Computed values

[r2SCAN] Cu6GeSi in P4/mmm, tetragonal: field gradient Vzz (Ge) = 0.85 ×10²¹ V/m², field gradient's asymmetry (Ge) = 0.00, quadrupole coupling size (Ge) = 4.03 MHz, highest NQR line (Ge) = 0.672 MHz, field gradient Vzz (Si) = -0.41 ×10²¹ V/m², field gradient's asymmetry (Si) = 0.00
[r2SCAN] La3TlC (111) surface in Pm-3m, cubic, outermost layer half a plane of C, subsurface La3Tl: outer atoms move out from slab middle (C) = -2.08 Å
[r2SCAN+U shifted to the HSE06 gap] LaFeF6 in Fm-3m, cubic: onset of direct absorption at 10 per μm = 6.55 eV, direct absorption at 589 nm = 0.00 per μm, efficiency of an ideal solar cell 0.5 μm thick by direct absorption = 0.0 %
[r2SCAN] La4NiZn in P21/m: magnetisation = 0.023 T, spin polarisation at Fermi level = -3 %
[HSE06] Na3Tm2ScO6 in C2/m, monoclinic (remark: 4f levels left out): theoretical band gap = 6.14 eV
[r2SCAN+rVV10] BaAs2P in C2/m, monoclinic, at 600 kelvin: lattice thermal conductivity = 1.1 W/(m K), isotopically pure lattice thermal conductivity = 1.1 W/(m K), lattice thermal conductivity in 100 nm grains = 0.93 W/(m K), lattice thermal diffusivity = 0.75 mm²/s, isochoric heat capacity = 1.52 MJ/(m³ K), heat capacity weighted anharmonic linewidth percent of frequency = 4.0
[r2SCAN] Ba2MgNiIn6 in R-3m, rhombohedral: mean Bader basin volume (Ba) = 32.1 Å³, mean Bader basin volume (Mg) = 9.0 Å³, mean Bader basin volume (Ni) = 16.6 Å³, mean Bader basin volume (In) = 33.2 Å³
[r2SCAN] BaNi5Ge3 in Cmcm, orthorhombic: volume = 15.5 Å³/atom
[HSE06] TiMnFeSb in F-43m, cubic: theoretical band gap = 0.00 eV
[r2SCAN] Zr5NbN6 in C2/m, monoclinic: nearest neighbours (Zr–N) = 2.26 Å, nearest neighbours (Nb–N) = 2.30 Å
[r2SCAN] Ca2Mg5Si8O22(OH)2 in C2/m: vibrational free energy (50 K) = 102 meV/atom, vibrational free energy (100 K) = 102 meV/atom, vibrational free energy (200 K) = 97 meV/atom, vibrational free energy (298 K) = 86 meV/atom, vibrational free energy (600 K) = 22 meV/atom, vibrational free energy (1000 K) = -113 meV/atom
[SOGGA] Ru3CoRh2Al6 in Cmmm, orthorhombic, cobalt-site iridium (Ir_Co), 1 out of 4: substitution energy = -0.87 eV
[r2SCAN] CaYSe2F in P4/nmm, tetragonal: formation energy = -2.75 eV/atom
[r2SCAN and r2SCAN+rVV10] SrCaMgSbP in Cmc2_1, orthorhombic: largest Pockels coefficient = 2.64 pm/V, largest n3r = 61.1 pm/V, largest n3r over the permittivity along the field = 4.03 pm/V
[r2SCAN] HgPt2S3 in P-3m1, trigonal, neutral missing platinum atom (v_Pt): change of the net moment by a vacancy = 0.00 μB
[HSE06] Pb4SnS3Se2 in I4/mmm, tetragonal: theoretical smallest direct gap = 0.504 eV, median energy of the optical transitions = 3.058 eV
[r2SCAN] Li2BiS3 in P-1, triclinic: nearest neighbours (S–S) = 2.11 Å, nearest neighbours (Li–S) = 2.41 Å, nearest neighbours (Bi–S) = 2.56 Å
[r2SCAN] YScRuPt in F-43m, cubic: states at Fermi level with spin-orbit coupling = 0.34 per eV per atom, cohesive energy with spin-orbit coupling = 5.69 eV/atom
[r2SCAN] ZrCoPtIn in F-43m, cubic (remark: metallic, and in good metals electrons carry most of the heat): bulk over shear modulus = 2.54, longitudinal sound speed = 4.68 km/s, transverse sound speed = 2.37 km/s, mean sound speed = 2.66 km/s, Debye temperature = 308 K, minimum lattice thermal conductivity = 0.79 W/(m K)
[r2SCAN] CuCdIn4 (100) surface in P4/mcc, tetragonal: work function = 4.16 eV
[r2SCAN] Fr2CmO3 in Cmc2_1, orthorhombic: nearest neighbours (Cm–O) = 2.07 Å, nearest neighbours (Fr–O) = 3.05 Å
[r2SCAN] Hf4CuInC2 in P-6m2, hexagonal: colour CIELAB (L*) = 70, colour CIELAB (a*) = 10, colour CIELAB (b*) = 0.00, colour CIELAB (C*) = 10
[r2SCAN with spin–orbit coupling] BiInSe2 in C2/m, monoclinic (remark: The undoped crystal's own electrons and holes change the coefficient by 10 μV/K or more up to 10²⁰ per cm³ at 300 K, up to 10²⁰ at 600 K and up to 10²⁰ at 900 K, and the second set's often at heavier doping and lower temperature too. Those values hang on the overlap, and on giving electrons and holes the same relaxation time. r2SCAN can close a real gap. HSE06 gives these bands no gap): undoped conductivity over relaxation time (third, 300 K) = 5.9 ×10¹⁸ per Ω m s, undoped conductivity over relaxation time (third, 600 K) = 6.1 ×10¹⁸ per Ω m s, undoped conductivity over relaxation time (third, 900 K) = 6.4 ×10¹⁸ per Ω m s
[r2SCAN+rVV10] C12H22Er2O23 in P1, triclinic: nearest neighbours (H–O) = 0.97 Å, nearest neighbours (H–C) = 1.09 Å, nearest neighbours (C–O) = 1.24 Å, nearest neighbours (Er–O) = 2.27 Å